Crystal; Symmetry; Case; Method; Harmonic heat capacity CV at 298 K (r2SCAN) [J/(mol K)]; experimental value
Ti2Ni8IrPtAl4; P4/mmm; -; r²SCAN, harmonic, at constant volume; 360; -
LiTi3O6; C2/m; -; r²SCAN, harmonic, at constant volume; 187; -
KMgBi; P4/nmm; -; r²SCAN, harmonic, at constant volume; 72.3; -
cubic Ni2BeSi; Fm-3m, No. 225; -; r²SCAN, harmonic, at constant volume; 84.8; -
zinc telluride (ZnTe); -; -; r²SCAN+rVV10, harmonic, at constant volume; 48.0; heat capacity 51 J/(mol K) (sphalerite, 298 K)
Ba3Nb2S7; I4/mmm; -; r²SCAN, harmonic, at constant volume; 277; -
hexagonal Sc3GeN2; P63/mmc, No. 194; at: M; r²SCAN, harmonic, at constant volume; 121.2; -
MgAl2SiN4; Pmn21; -; r²SCAN, harmonic, at constant volume; 119.2; -